Computed values

r2SCAN+U predicts that VWO4 in P-1 has a stiffness coefficient c45 of -4.3 GPa, a stiffness coefficient c46 of 5.5 GPa and a stiffness coefficient c56 of 9.8 GPa.
r2SCAN+rVV10 gives AgAl5Te8 in P-42m (at 300 K) a third-order anharmonic force in classically sampled thermal configurations as a percent of the harmonic force of 19, a percentage of the inverse lifetime of heat-carrying phonons due to four-phonon collisions of 14 and a percentage of lattice thermal conductivity from wave-like tunnelling of 4.